Calculated properties

Task: estimate the r²SCAN + SOC result for hole-type charge carriers in Ba3Ga2O6 in I4/mmm, tetragonal.
Answer: 900 K Seebeck coefficient when doped to 1e+18 carriers per cubic centimeter 752 uV/K, 900 K Seebeck coefficient when doped to 1e+19 carriers per cubic centimeter 558 uV/K, 900 K Seebeck coefficient when doped to 1e+20 carriers per cubic centimeter 362 uV/K and 900 K Seebeck coefficient when doped to 1e+21 carriers per cubic centimeter 180 uV/K

Q: What does r²SCAN + SOC give for electrons in Hg3TeSe2 in Cc (remark: The undoped crystal's own electrons and holes change the coefficient by 10 μV/K or more up to 10¹⁸ per cm³ at 300 K, up to 10¹⁹ at 600 K and up to 10¹⁹ at 900 K, and the second set's often at heavier doping and lower temperature too. Those values hang on the gap, and on giving electrons and holes the same relaxation time. r2SCAN can close a real gap. HSE06 gives these bands a gap of 0.01 eV)?
A: The 900 K Seebeck coefficient when doped to 1e+18 carriers per cubic centimeter is -47 uV/K, the 900 K Seebeck coefficient when doped to 1e+19 carriers per cubic centimeter is -67 uV/K and the 900 K Seebeck coefficient when doped to 1e+20 carriers per cubic centimeter is -73 uV/K.

Q: What does r²SCAN + SOC give for mobile electrons in monoclinic In2Ge2O7?
A: The 900 K Seebeck coefficient when doped to 1e+18 carriers per cubic centimeter is -470 uV/K, the 900 K Seebeck coefficient when doped to 1e+19 carriers per cubic centimeter is -275 uV/K and the 900 K Seebeck coefficient when doped to 1e+20 carriers per cubic centimeter is -109 uV/K.

Task: estimate the HSE06 + SOC result for hole-type charge carriers in ZnVO3F in P21/m, monoclinic.
Answer: 900 K Seebeck coefficient when doped to 1e+18 carriers per cubic centimeter 897 uV/K, 900 K Seebeck coefficient when doped to 1e+19 carriers per cubic centimeter 699 uV/K, 900 K Seebeck coefficient when doped to 1e+20 carriers per cubic centimeter 501 uV/K and 900 K Seebeck coefficient when doped to 1e+21 carriers per cubic centimeter 302 uV/K